Calculated properties

When the La 3d level in orthorhombic LaO3Y (Pnma) (reference: fcc lanthanum, in space group 225) is calculated with r²SCAN, the initial-state contribution to the binding energy shift is -3.43 eV.
When the La 3d level in intermetallic La3Zn22 (I4_1/amd) (reference: fcc lanthanum, in space group 225) is calculated with r²SCAN, the initial-state contribution to the binding energy shift is -0.29 eV.